{"formula": "PdAu14As", "sg": "#38", "xc": "r2SCAN", "resistivity times mean free path along worst axis [×10⁻¹⁶ Ω m²]": 17.9}
{"formula": "Ti2Au6Zn", "sg": "#12", "xc": "r2SCAN", "resistivity times mean free path along worst axis [×10⁻¹⁶ Ω m²]": 30.0}
{"formula": "Mg4PtAu3", "sg": "#123", "xc": "r2SCAN", "resistivity times mean free path along worst axis [×10⁻¹⁶ Ω m²]": 13.2}
{"formula": "Fe3Ni3Pd2", "sg": "#47", "xc": "r2SCAN", "resistivity times mean free path along worst axis [×10⁻¹⁶ Ω m²]": 11.8, "spin polarisation of current [%]": 70}
{"formula": "LaHf2Fe9", "sg": "#166", "xc": "r2SCAN", "resistivity times mean free path along worst axis [×10⁻¹⁶ Ω m²]": 26.7, "spin polarisation of current [%]": 21}
{"formula": "Mg2Pd9Sb", "sg": "#123", "xc": "r2SCAN", "resistivity times mean free path along worst axis [×10⁻¹⁶ Ω m²]": 13.8}
{"formula": "La4Ir8P7", "sg": "#11", "xc": "r2SCAN", "resistivity times mean free path along worst axis [×10⁻¹⁶ Ω m²]": 82.6}
{"formula": "Y3IrPt2Sn3", "sg": "#189", "xc": "r2SCAN", "resistivity times mean free path along worst axis [×10⁻¹⁶ Ω m²]": 28.0}
{"formula": "Mg2Ir2P", "sg": "#127", "xc": "r2SCAN", "resistivity times mean free path along worst axis [×10⁻¹⁶ Ω m²]": 17.1}
{"formula": "HfTa2Cr8Al", "sg": "#156", "xc": "r2SCAN", "resistivity times mean free path along worst axis [×10⁻¹⁶ Ω m²]": 17.8}
{"formula": "ScW2Mo8", "sg": "#12", "xc": "r2SCAN", "resistivity times mean free path along worst axis [×10⁻¹⁶ Ω m²]": 13.6}
{"formula": "La2Mn3IrSi4", "sg": "#115", "xc": "r2SCAN", "resistivity times mean free path along worst axis [×10⁻¹⁶ Ω m²]": 35.2, "spin polarisation of current [%]": 3}
{"formula": "Rh4Sn3As", "sg": "#6", "xc": "r2SCAN", "resistivity times mean free path along worst axis [×10⁻¹⁶ Ω m²]": 38.2}
{"formula": "HfPt4Zn2In", "sg": "#123", "xc": "r2SCAN", "resistivity times mean free path along worst axis [×10⁻¹⁶ Ω m²]": 111}
{"formula": "Rh2InGa", "sg": "#123", "xc": "r2SCAN", "resistivity times mean free path along worst axis [×10⁻¹⁶ Ω m²]": 20.2}
{"formula": "Cu5Ge2", "sg": "#166", "xc": "r2SCAN", "resistivity times mean free path along worst axis [×10⁻¹⁶ Ω m²]": 9.67}
{"formula": "TaNb3Ru4", "sg": "P4/mmm", "xc": "r2SCAN", "resistivity times mean free path along worst axis [×10⁻¹⁶ Ω m²]": 8.73}
{"formula": "Sc6Pd2S", "sg": "#14", "xc": "r2SCAN", "resistivity times mean free path along worst axis [×10⁻¹⁶ Ω m²]": 38.0, "spin polarisation of current [%]": -11}
{"formula": "YCoNiGa2", "sg": "I-4m2", "xc": "r2SCAN", "resistivity times mean free path along worst axis [×10⁻¹⁶ Ω m²]": 14.6}
{"formula": "CrFe5Al6", "sg": "#65", "xc": "r2SCAN", "resistivity times mean free path along worst axis [×10⁻¹⁶ Ω m²]": 21.0, "spin polarisation of current [%]": 8}
{"formula": "LaMg6Ni6", "sg": "#71", "xc": "r2SCAN", "resistivity times mean free path along worst axis [×10⁻¹⁶ Ω m²]": 26.5}
{"formula": "Ti3NbRh2", "sg": "P4/mmm", "xc": "r2SCAN", "resistivity times mean free path along worst axis [×10⁻¹⁶ Ω m²]": 30.7}
{"formula": "AuSi", "sg": "#12", "xc": "r2SCAN", "resistivity times mean free path along worst axis [×10⁻¹⁶ Ω m²]": 141}
{"formula": "La4Pd10In21", "sg": "C2/m", "xc": "r2SCAN", "resistivity times mean free path along worst axis [×10⁻¹⁶ Ω m²]": 62.2}